crystal; space group; functional; unit cell volume (Z = 1) [Å³]; volume per atom [Å³]
TaZn2Ga; P4/mmm; r2SCAN; 59.36; 14.84